We ran r2SCAN, against HSE06's band edges on an interstitial Ni atom in Ca₄GeN₄ (P2₁/c, monoclinic) and found that its donor level below the CBM is 0.89 eV and its deepest defect level measured from the nearest band edge is 0.89 eV.